Simulation summary

Calculations on tetragonal Y₂Ag₃ZnAl₄ in P4̄m2, no. 115 with DFT (r2SCAN) yield an electronic DOS at the Fermi energy of 0.40 per eV per atom.
With DFT (r2SCAN), we obtain for cubic Hf₃Ga in Pm3̄m, no. 221 an electronic DOS at the Fermi energy of 0.73 per eV per atom.
Calculations on Tl3AsPo3 in R3m with r2SCAN+rVV10 yield an electronic DOS at the Fermi energy of 0.039 per eV per atom.
With DFT (r2SCAN), we obtain for monoclinic V₂Pd₈Cu in C2/m, no. 12 an electronic DOS at the Fermi energy of 0.75 per eV per atom.
Calculations on UFeSi in Pnma with DFT (r2SCAN) yield an electronic DOS at the Fermi energy of 0.74 per eV per atom.
Calculations on orthorhombic Sr₂PdPtIn₄ in Amm2, no. 38 with DFT (r2SCAN) yield an electronic DOS at the Fermi energy of 0.41 per eV per atom.
Calculations on Mg2MnRhAs2 in Ibam with DFT (r2SCAN) yield an electronic DOS at the Fermi energy of 0.51 per eV per atom.
Calculations on Sc5Te6 in P-3m1 with r2SCAN+rVV10 yield an electronic DOS at the Fermi energy of 0.51 per eV per atom.
With DFT (r2SCAN), we obtain for Mn13Si3 in P4mm an electronic DOS at the Fermi energy of 0.61 per eV per atom.
Calculations on tetragonal Ca₂ScRh₇As₃ in I4̄m2, no. 119 with DFT (r2SCAN) yield an electronic DOS at the Fermi energy of 0.73 per eV per atom.
With DFT (r2SCAN), we obtain for orthorhombic HfFe₂Al₁₀ in Cmcm, no. 63 an electronic DOS at the Fermi energy of 0.23 per eV per atom.
Calculations on tetragonal Y₂Au₄Ga₃Al in P4̄m2, no. 115 with DFT (r2SCAN) yield an electronic DOS at the Fermi energy of 0.43 per eV per atom.
With DFT (r2SCAN), we obtain for tetragonal V₄WFe in P4/mmm, no. 123 an electronic DOS at the Fermi energy of 0.69 per eV per atom.
Calculations on tetragonal LaPd₂As₂ in P4/nmm, no. 129 with DFT (r2SCAN) yield an electronic DOS at the Fermi energy of 0.32 per eV per atom.
Calculations on orthorhombic Ba₃Zn₈In₃ in Immm, no. 71 with DFT (r2SCAN) yield an electronic DOS at the Fermi energy of 0.58 per eV per atom.
Calculations on CaTiVIr2 in I-4m2 with DFT (r2SCAN) yield an electronic DOS at the Fermi energy of 0.71 per eV per atom.
Calculations on rhombohedral AgCu₃Se₃ in R3̄, no. 148 with DFT (r2SCAN) yield an electronic DOS at the Fermi energy of 0.65 per eV per atom.
Calculations on Hf3Pd12Al in P4/mmm with DFT (r2SCAN) yield an electronic DOS at the Fermi energy of 0.11 per eV per atom.
With DFT (r2SCAN), we obtain for orthorhombic Y₃Mg in Immm, no. 71 an electronic DOS at the Fermi energy of 1.01 per eV per atom.
Calculations on Cr2Co5Ir in Amm2 with DFT (r2SCAN) yield an electronic DOS at the Fermi energy of 0.57 per eV per atom.
With DFT (r2SCAN), we obtain for monoclinic Ti₅VC₆ in C2/m, no. 12 an electronic DOS at the Fermi energy of 0.22 per eV per atom.
Calculations on MgAgInSn in Cm with DFT (r2SCAN) yield an electronic DOS at the Fermi energy of 0.31 per eV per atom.
Calculations on orthorhombic Ni₅AlB₂ in Immm, no. 71 with DFT (r2SCAN) yield an electronic DOS at the Fermi energy of 0.42 per eV per atom.
Calculations on tetragonal La₂RuIr₃Si₄ in P4̄m2, no. 115 with DFT (r2SCAN) yield an electronic DOS at the Fermi energy of 0.29 per eV per atom.